Formula & Symmetry & Method & Result \\
\hline
CsYS$_2$O$_8$ & P$\bar{3}$m1, No. 164 & LDA & cell volume 205.3 Å³; number of atoms in the cell 12 \\
NbPtCu$_3$Ni & R3m, No. 160 & PBEsol & cell volume (hexagonal axes, Z = 3) 225.0 Å³ \\
Au$_2$MnGeS$_4$ & I$\bar{4}$, No. 82 & HSE06 & cell volume 350.6 Å³; number of formula units Z 2 \\
MgIn$_2$Se$_2$S$_2$ & R$\bar{3}$m, No. 166 & r2SCAN & cell volume (hexagonal axes, 21 atoms) 551.7 Å³ \\
Mg3SeTe2 & C222 & r2SCAN & cell volume 331.7 Å³; number of atoms in the cell 12; volume per atom 27.64 Å³ \\
C$_6$Br$_4$O$_6$Ru$_2$ & C2/m, No. 12 & r²SCAN+D3(BJ)-ATM & cell volume 701.4 Å³; number of atoms in the cell 36 \\
B$_5$CN$_4$ & Pmma, No. 51 & r2SCAN & cell volume 120.8 Å³; number of atoms in the cell 20 \\
G-phase Zr$_6$Co$_7$Al$_{16}$ & - & PET-MAD-S 1.6 (machine-learned potential) & cell volume (116 atoms) 1719 Å³ \\
Ca3In2P4 & Pnnm & PBEsol & cell volume 418.2 Å³; number of formula units Z 2; volume per atom 23.23 Å³ \\
ZrNiCuAl & F$\bar{4}$3m, No. 216 & WC & cell volume 228.8 Å³; number of formula units Z 4 \\
Sn$_2$SeTe & R$\bar{3}$m, No. 166 & PBE & cell volume (hexagonal axes) 363.1 Å³; number of formula units Z 3 \\
In2GaAlSe6 & C2/c & MACE-MPA-0 (machine-learned potential) & cell volume 1100 Å³; number of atoms in the cell 40 \\
KNaNi$_2$F$_6$ & Pmc2$_1$, No. 26 & r2SCAN & cell volume 243.4 Å³; number of formula units Z 2; volume per atom 12.17 Å³ \\
MgCdTe$_2$ & R3m, No. 160 & PBE & cell volume (hexagonal axes, 24 atoms) 848.5 Å³ \\
Ba$_6$ScPbO$_2$ & Fm$\bar{3}$m, No. 225 & LDA & cell volume 1243 Å³; number of atoms in the cell 40; volume per atom 31.08 Å³ \\
Hf3TaC4 & Pm-3m & PBE & cell volume 97.36 Å³; number of formula units Z 1 \\
Sc4As2S3 & P-1 & r²SCAN+rVV10 & cell volume (36 atoms) 757.1 Å³; volume per atom 21.03 Å³ \\
NaPdZn & P4/nmm, No. 129 & r2SCAN & cell volume 1689 Å³; number of formula units Z 26; volume per atom 21.66 Å³ \\
CrVCoSi & F$\bar{4}$3m, No. 216 & SevenNet-0 (machine-learned potential) & cell volume 186.5 Å³; number of atoms in the cell 16; volume per atom 11.66 Å³ \\
TiNbVN$_3$ & Imm2, No. 44 & PBE & cell volume 117.4 Å³; number of atoms in the cell 12; volume per atom 9.780 Å³ \\
Cs$_3$AgAuCl$_2$Br$_3$ & I4mm, No. 107 & PBEsol & cell volume 711.3 Å³; number of formula units Z 2; volume per atom 35.56 Å³ \\
Ta$_5$Ni & P4/mmm, No. 123 & MACE-MPA-0 (machine-learned potential) & cell volume (6 atoms) 102.3 Å³; volume per atom 17.05 Å³ \\
TiCoAl & I4mm, No. 107 & r2SCAN & cell volume 80.41 Å³; number of formula units Z 2 \\
Rb$_6$ClBr$_5$ & C2/m, No. 12 & PBEsol & cell volume 795.2 Å³; number of formula units Z 2 \\